Simulation summary

## hexagonal Ba₃SnO (space group P6₃/mmc)
r2SCAN+rVV10 results
incompressibility: 33 GPa

## La2RuIr3Ge4 (space group P-4m2)
r2SCAN results
incompressibility: 158 GPa

## cubic CaPdCu₄ (space group F-43m)
PBEsol results
incompressibility: 118 GPa

## Ca3Mg2In (space group Cmmm)
r2SCAN results
incompressibility: 30 GPa

## trigonal Ru₂CoAg (space group P3m1)
r2SCAN results
incompressibility: 199 GPa

## orthorhombic chromic anhydride (CrO₃) (space group Pnma)
r2SCAN+rVV10 results
incompressibility: 26 GPa

## orthorhombic Ho₂Ni₃B₆ (space group Cmmm)
r2SCAN results
incompressibility: 201 GPa

## TiP-type molybdenum monocarbide
MS2 results
incompressibility: 353 GPa

## hexagonal CaAuB (space group P-6m2)
PBEsol results
incompressibility: 94 GPa

## tetragonal Y₄Rh₃Pd (space group P4/mmm)
r2SCAN results
incompressibility: 111 GPa

## β-cadmium diphosphide (space group P4₃2₁2)
PBEsol results
incompressibility: 63 GPa

## CsCl-type ZrZn
r2SCAN results
incompressibility: 115 GPa